DFT results

Formula & Space group & Method & Mean ε2 over 800–2500 nm (interband only, no Drude term) \\
\hline
Sc2Pt4GaSn & Amm2 & r²SCAN & 26 \\
Ag3 Ca2 Mg1 Sn4 & P-4m2 & r²SCAN & 23 \\